Calculated properties

Task: estimate the PBEsol result for CaLuSeS (space group P4mm).
Answer: volume of the unit cell 171.5 Å³ and number of atoms in the cell 8

Q: What does LDA give for tetragonal Ag2ZnGeS4 (space group I-4)?
A: The volume of the unit cell is 322.3 Å³ and the number of formula units Z is 2.

Q: What does r2SCAN give for monoclinic BiGaS3 (space group P21/m) (remark: doubtful: two programs disagree under PBEsol)?
A: The volume of the unit cell is 266.5 Å³ and the number of formula units Z is 2.

Q: What does PBEsol give for rhombohedral AlGa3Te6 (space group R-3)?
A: The volume of the unit cell (hexagonal axes) is 796.8 Å³, the number of formula units Z is 3 and the volume per atom is 26.56 Å³.

Q: What does r2SCAN give for orthorhombic Hf2ZrGaN (space group Cmcm)?
A: The volume of the unit cell (Z = 4) is 331.6 Å³ and the volume per atom is 16.58 Å³.

Q: What does PET-OMAD-S (machine-learned potential) give for tetragonal In3As2P (space group I-4m2)?
A: The volume of the unit cell is 327.3 Å³, the number of atoms in the cell is 12 and the volume per atom is 27.27 Å³.

Q: What does HSE06 give for monoclinic Li2WO4 (space group P2/c)?
A: The volume of the unit cell (Z = 2) is 148.8 Å³.

Task: estimate the PBE+D3(BJ) result for AlSb.
Answer: volume of the unit cell (Z = 4) 232.1 Å³